Simulation summary

[DFT-LDA] CrNbF₆ (P4/mmm, tetragonal): net magnetic moment = 2.13 μB per formula unit
[r2SCAN meta-GGA] Cr₃Pb₃STe₅ (Cm, monoclinic) (remark: another spin order may be lower): total magnetic moment = 12.0 μB/formula unit
[r²SCAN+rVV10] Ca₃GeSe₃S (I4̄, tetragonal): net magnetic moment per formula unit = 0.00 μB
[r2SCAN meta-GGA] SrInAlO₄ (P2₁2₁2₁, orthorhombic): total spin moment per formula unit = 0.00 μB
[r2SCAN meta-GGA] AgVO₂ (P4₁2₁2, tetragonal) (remark: another spin order may be lower): magnetic moment = 1.95 μB per formula unit
[DFT (PBEsol)] Gd₂AuSb₄ (P4̄m2, tetragonal) (remark: another spin order may be lower): net magnetic moment = 13.70 μB per formula unit
[r²SCAN+rVV10] C12H10Mn2N4O10 (P21/c): total spin moment = 0.00 μB/formula unit
[r2SCAN meta-GGA] MgNiO₂ (Pmmm, orthorhombic): net moment per formula unit = 0.00 μB